BeAg2SiSe4 [#82] was studied in revTPSS, where its D_calc equals 5.32 g/cm³.